Calculated properties

| compound | space group | functional | result |
|---|---|---|---|
| Ag3Sn | Cmcm | r²SCAN | Ag 4d partial density of states at the Fermi level per eV per Ag atom 0.046; Sn 5s partial density of states at the Fermi level per eV per Sn atom 0.059; Sn 5p partial density of states at the Fermi level per eV per Sn atom 0.53 |
| monoclinic Bi2Pd2Sr | P21/m | r²SCAN+rVV10 | Sr 4d partial density of states at the Fermi level per eV per Sr atom 0.33; Pd 4d partial density of states at the Fermi level per eV per Pd atom 0.26; Bi 6s partial density of states at the Fermi level per eV per Bi atom 0.044; Bi 6p partial density of states at the Fermi level per eV per Bi atom 0.47 |